Calculated properties

Task: estimate the r2SCAN+rVV10 result for Bi2Ba5OTe (P4/mmm).
Answer: elastic constant C11 67.9 GPa, elastic constant C12 21.2 GPa, elastic constant C13 17.8 GPa, elastic constant C33 62.8 GPa, elastic constant C44 14.9 GPa and elastic constant C66 25.6 GPa